formula, space group, theory, E above hull [meV per atom], atomization energy per atom [eV/atom], density ρ [g/cm^3], formation energy with SOC [eV/atom]
CsAgIn₂I₈, "P-3, no. 147", r2SCAN+rVV10, 1, 2.52, 4.92, -0.766